Computed values

r2SCAN meta-GGA gives HfMoZn in Imma a unit cell volume (Z = 4) of 204.4 Å³ and a volume per atom of 17.03 Å³.
PBEsol+U predicts that rhombohedral TiBaO3 (remark: doubtful) has a volume of the conventional unit cell (hexagonal axes, Z = 3) of 194.3 Å³.
MACE-MPA-0 (machine-learned potential) predicts that Ga2Al2NP3 in R3m has a volume of the unit cell (hexagonal axes, Z = 3) of 445.3 Å³ and a volume per atom of 18.55 Å³.
TM predicts that Hf3ScP4 in P3m1 has a unit cell volume (Z = 1) of 142.4 Å³ and a volume per atom of 17.80 Å³.
r²SCAN+rVV10 predicts that Ag2TiCl6 in P-31m has a unit cell volume of 200.2 Å³ and a number of atoms in the cell of 9.
GFN1-xTB (tight binding) gives TiNbSSe3 in P3m1 (remark: doubtful: it relaxed to a cell whose proportions differ from the given one's by over 8%) a unit cell volume of 106.8 Å³, a number of formula units Z of 1 and a volume per atom of 17.79 Å³.
MACE-MPA-0 (machine-learned potential) gives La2Sc3Ga2N7 in I4mm a unit cell volume (Z = 2) of 377.9 Å³.
GGA-PBEsol gives Ba6K3SbAs2O3 in C2/m a volume of the unit cell of 854.8 Å³, a number of atoms in the cell of 30 and a volume per atom of 28.49 Å³.
PET-OMAD-S (machine-learned potential) predicts that Ti2Nb2C3 in R3m has a unit cell volume (hexagonal axes) of 247.2 Å³, a number of atoms in the cell of 21 and a volume per atom of 11.77 Å³.
DFT-LDA gives MnCaO2 in P4/mmm (remark: not the ground state) a volume of the conventional unit cell of 44.44 Å³, a number of atoms in the cell of 4 and a volume per atom of 11.11 Å³.
r2SCAN meta-GGA predicts that Y4SrSe5 in R-3m has a unit cell volume (hexagonal axes) of 751.0 Å³, a number of atoms in the cell of 30 and a volume per atom of 25.03 Å³.
GGA-PBEsol predicts that Ag2Y3Si4 in C2/m has a cell volume V (18 atoms) of 351.5 Å³ and a volume per atom of 19.53 Å³.
r2SCAN meta-GGA gives Sn2Ca3Sr in I-42d a unit cell volume of 900.7 Å³ and a number of atoms in the cell of 24.
HSE06+D3 predicts that CdCl2 in R-3m has a unit cell volume (hexagonal axes) of 219.6 Å³, a number of atoms in the cell of 9 and a volume per atom of 24.40 Å³.
r2SCAN meta-GGA gives TiO5S in P2_12_12_1 a volume of the unit cell (Z = 4) of 369.0 Å³ and a volume per atom of 13.18 Å³.
GFN1-xTB (tight binding) gives zinc-blende GaAs a unit cell volume of 192.8 Å³, a number of formula units Z of 4 and a volume per atom of 24.10 Å³.